Simulation summary

According to r2SCAN+rVV10, Y₆Bi₂AsTe₃ (space group C2/m, No. 12) has a bulk modulus K of 65 GPa.
At the r2SCAN meta-GGA level, antiperovskite Pr₃AlC (space group Pm3̄m, No. 221) shows a bulk modulus K of 64 GPa.
According to r2SCAN meta-GGA, the Ba-Pt-Ga compound BaPt₂Ga₄ (space group Immm, No. 71) has a bulk modulus K of 91 GPa.
According to r2SCAN meta-GGA, the Y-Sc compound Y₄Sc (space group I4/mmm, No. 139) has a bulk modulus K of 41 GPa.
At the r2SCAN meta-GGA level, the Ni-Zn-Ga compound Ni₄Zn₅Ga (space group C2/m, No. 12) shows a bulk modulus K of 130 GPa.
At the GGA-PBEsol level, the Fe-Ni-Co compound Fe₃NiCo₂ (space group Cmmm, No. 65) shows a bulk modulus K of 216 GPa.
According to r2SCAN meta-GGA, the Sc-Ni-Al compound ScNiAl₄ (space group Cmcm, No. 63) has a bulk modulus K of 107 GPa.
At the r2SCAN meta-GGA level, Sn3Te4 (space group Cmmm) shows a bulk modulus K of 32 GPa.
According to r2SCAN meta-GGA, Zr4C2SbS (space group P-6m2) has a bulk modulus K of 156 GPa.
At the GGA-PBEsol level, Hf₄C₃O (space group Cmmm, No. 65) shows a bulk modulus K of 244 GPa.
At the r2SCAN meta-GGA level, AuCu3-type USn₃ shows a bulk modulus K of 65 GPa.
According to r2SCAN meta-GGA, Sr4Pt3Si (space group Pmm2) has a bulk modulus K of 49 GPa.